DFT results

Formula  Symmetry  Functional  Distance to the next conduction band [eV]  Hole mass [m_e]  Hole density of states mass [m_e]  Effective density of valence states at 300 K [per cm³]
Tm2Ti2O7  Fd-3m  r²SCAN  0.06  1.2  5.2  3e+20